compound, space group, functional, remark, magnetic moment per formula unit [μB]
CrRuAl3, P4mm, r2SCAN meta-GGA, -, 0.00
Ca₄CoCuAg₂N₂, "I4/mmm, #139", r²SCAN+rVV10, another spin order may be lower, 1.46
Co₄Ni, "I4/m, #87", vdW-DF-C09, -, 6.96
Mn2Fe, C2/c, r2SCAN meta-GGA, -, 0.00
Fe₇Co₄Pd₃, "P4/mmm, #123", r2SCAN meta-GGA, another spin order may be lower, 29.75
GeTa₁₀Mo₆Se₃₁, "R3m, #160", r²SCAN+rVV10, the magnetic order is undecided, 0.18
Na₂Ir₃CdGe₄, "C222, #21", r2SCAN meta-GGA, -, 0.00
Mg₃MnO₄, "R-3m, #166", r²SCAN+U, -, 0.00
MgNi₄ZnP₂, "Pm, #6", r2SCAN meta-GGA, -, 0.00
ScFe₄In, "F-43m, #216", r2SCAN meta-GGA, -, 9.57
Sc₂S₃, "R-3c, #167", r2SCAN meta-GGA, -, 0.00
α-K₂ZnBr₄, -, r²SCAN+rVV10, -, 0.00
MnCo2Sn, P4/mmm, HSE06 hybrid DFT, -, 7.06
MnCoP, "P-62m, #189", DFT (PBE), -, 3.03
K₂MgAs₂, "P-42₁m, #113", HSEsol, -, 0.00
ReFeNi, "P3m1, #156", r²SCAN+SOC, not the ground state, 3.10